First-principles data

When SrCu₃As₂ (P3̄m1) is calculated with r²SCAN+rVV10, the volume of the conventional unit cell is 105.4 Å³ and the number of formula units Z is 1.

We ran MACE-MPA-0 (machine-learned potential) on Ni₂Cu₇Sn₃ (Imm2) and found that its volume of the conventional unit cell is 336.6 Å³ and its number of formula units Z is 2.